Computed values

[r²SCAN+rVV10] ZnMnIn4S8 (Cm, #8): C46 = 2.4 GPa